First-principles data

When Zn2SnO4 in Cmmm is calculated with r2SCAN-L, the unit cell volume (Z = 2) is 166.2 Å³. We ran DFT-r2SCAN on Tm2O3 in R-3c and found that its unit cell volume (hexagonal axes) is 411.3 Å³ and its number of atoms in the cell is 30. We ran DFT-r2SCAN on TlSr2AtO6 in R3 and found that its unit cell volume (hexagonal axes) is 465.6 Å³ and its number of atoms in the cell is 30. When Ca5B3N6 in Im-3m is calculated with DFT-r2SCAN, the unit cell volume is 395.9 Å³ and the number of formula units Z is 2.